Calculated properties

Li₃Pt₄Ge (space group Cmmm, #65)
functional: r2SCAN
magnetization M: 0.00 μ_B/atom

TiV₃Co₈ (space group P-4m2, #115), on the lattice of TiV3Cr8
functional: r2SCAN
magnetization M: 1.38 μ_B/atom